r²SCAN predicts that a random substitutional alloy of Ag0.367Pt0.633S (space group P42/mmc, tetragonal) has a mixing enthalpy of 8.7 meV atom⁻¹, an Ω (regular solution model) of 0.075 eV per shared site, a density ρ of 8.08 g/cc and a volume expansion relative to Vegard's rule of 0.3 %. r2SCAN with the coupling to phonons predicts that rhombohedral Mo2CH (space group R-3m, rhombohedral) (spin-orbit: if heavy) has a r2SCAN electronic specific heat coefficient γ, including any spin-orbit correction of 7.61 mJ/(mol K²). GGA-PBEsol gives KCdYF6 (space group P312) (remark: without LO-TO splitting) a highest Γ-point phonon frequency of 444 cm-1. r²SCAN predicts that hexagonal Sr2Mg17 (space group P63/mmc, hexagonal) (T = 600 K) has a median mean free path Λ of thermal energy carriers of 13 nm, a median group speed of heat-conducting phonon modes of 3.1 km/s and a median phonon lifetime (heat-carrying modes) of 3.7 ps. r²SCAN predicts that Heusler Co2MnSn (T = 600 K) (remark: metallic, and in good metals electrons carry most of the heat; by PBEsol, their part is 90 W/(m K) at 300 K; the lattice part leaves out scattering by electrons, so may be too high) has a lattice thermal conductivity of 8.9 W/(m·K), a κ_lat without phonon-isotope scattering of 9.0 W/(m·K), a lattice thermal conductivity at a grain size of 100 nm of 7.3 W/(m·K), a thermal diffusivity α (lattice only) of 2.9 mm²/s, a CV/V of 3.08 MJ/(m³ K) and a specific-heat-weighted anharmonic phonon linewidth in percent of frequency of 1.1. r2SCAN+rVV10 gives K3InPa2Te6 (space group C2/m) a m*_DOS (electrons) of 7.6 m₀, a NC (300 K) of 5.3e+20 per cm³, a gap to the next-higher conduction band in the same spin channel of 0.03 eV, an effective mass of holes of 1.9 m₀, a hole DOS mass mdh of 2.0 m₀ and an effective density of states at the valence band edge at 300 K of 6.9e+19 per cm³. rSCAN predicts that TeBr4 (space group I41/amd) has a calculated min. direct gap of 2.631 eV. GGA-PBEsol predicts that monoclinic Sr2BiAsO2Te3 (space group Cm, monoclinic) has an average electron effective mass of 0.32 m₀. r2SCAN+rVV10 predicts that triclinic C12H12CdN12 (space group P-1, triclinic) has an average electron effective mass of 3.90 m₀. r²SCAN predicts that hexagonal Zr4InAlN2 (space group P-6m2, hexagonal) has a wavelength at the reflectance minimum of 650 nm and a reflectivity at the dip of 50 %. r2SCAN+rVV10 predicts that triclinic Tl2GeSe3 (space group P-1, triclinic) has an effective electron mass at 5° to the [01−1] direction of 0.37 m₀, an electron effective mass at 19° from the normal to the bc plane of 0.64 m₀ and an effective electron mass at 6° to the [1−1−1] direction of 0.89 m₀. r²SCAN gives rhombohedral NiPd3Se6 (space group R3, rhombohedral) a ΔHf of -0.29 eV/atom.